Simulation summary

When ordered LaIn0.25Al0.75 (R-3m) is calculated with DFT-r2SCAN, the unit-cell volume (hexagonal axes) is 686.2 Å³ and the number of atoms in the cell is 24. When Ba2ZnMoO6 (R-3m) is calculated with r2SCAN+U, the unit-cell volume (hexagonal axes, 60 atoms) is 830.4 Å³ and the volume per atom is 13.84 Å³. When HfZrTi2Se8 (P422) is calculated with DFT-PBEsol, the unit-cell volume is 265.1 Å³, the number of formula units Z is 1 and the volume per atom is 22.09 Å³. When Cd3Zn4S5Se2 (R3m) is calculated with DFT-PBEsol, the unit-cell volume (hexagonal axes, 42 atoms) is 939.9 Å³. When B2 YRh (Pm-3m) is calculated with PET-OMat (a learned potential that was trained on PBE), at its own relaxed structure and not DFT's, the unit-cell volume is 40.42 Å³ and the number of atoms in the cell is 2. We ran DFT-PBE on YSc2Al2Sb5 (R3m) and found that its unit-cell volume (hexagonal axes, 30 atoms) is 774.7 Å³. When C2N2O6Se2 (C2/c) is calculated with rVV10, the unit-cell volume is 675.4 Å³ and the number of formula units Z is 4. We ran DFT-r2SCAN on cubic Laves phase ZrFe2 and found that its unit-cell volume (Z = 8) is 358.1 Å³. We ran r2SCAN+rVV10 on Hg3CrO6 (P-1) and found that its unit-cell volume (Z = 2) is 298.4 Å³ and its volume per atom is 14.92 Å³. When NbWMo3 (Cmcm) is calculated with PET-OMat-S (machine-learned potential), the unit-cell volume (20 atoms) is 325.9 Å³ and the volume per atom is 16.30 Å³. We ran DFT-r2SCAN on AgBiO2 (C2/c) and found that its unit-cell volume (16 atoms) is 291.5 Å³. When LiPd3H4 (Pbam) is calculated with DFT-r2SCAN, the unit-cell volume (Z = 2) is 141.8 Å³. We ran PET-OMat-S+D3(BJ) (machine-learned potential) on Na2CoAlO4 (C2/m) and found that its unit-cell volume is 150.1 Å³ and its number of atoms in the cell is 16. We ran DFT-r2SCAN on alpha-Ti3SiC2 and found that its unit-cell volume (Z = 2) is 144.1 Å³ and its volume per atom is 12.01 Å³. We ran MS0 on Na2AlF5 (P4/mmm) and found that its unit-cell volume (Z = 1) is 105.7 Å³. When Ta2O5 (Cmmm) is calculated with DFT-PBEsol, the unit-cell volume is 192.8 Å³ and the number of formula units Z is 2. We ran DFT-r2SCAN on Sc5PtAu4 (P4/mmm) and found that its unit-cell volume is 190.4 Å³ and its number of formula units Z is 1. We ran DFT-r2SCAN on HfTi3N4 (C2/m) and found that its unit-cell volume is 161.5 Å³, its number of formula units Z is 2 and its volume per atom is 10.09 Å³. We ran r2SCAN+U on KAg2FeV2O8 (P-3) and found that its unit-cell volume is 189.0 Å³ and its number of formula units Z is 1. When B1 YN is calculated with DFT (LDA), the unit-cell volume is 112.6 Å³ and the number of atoms in the cell is 8. When ZnSnBi2 (Pmmn) is calculated with DFT-PBEsol, the unit-cell volume (8 atoms) is 212.3 Å³ and the volume per atom is 26.54 Å³. We ran DFT-PBE on HfTa3Si8 (Amm2) and found that its unit-cell volume is 370.2 Å³ and its number of atoms in the cell is 24. We ran DFT-PBEsol on TiSiO4 (Cmmm) and found that its unit-cell volume is 109.2 Å³, its number of atoms in the cell is 12 and its volume per atom is 9.097 Å³. When Ba3LuCrS6 (R-3c) is calculated with r2SCAN+rVV10, the unit-cell volume (hexagonal axes, 66 atoms) is 1645 Å³.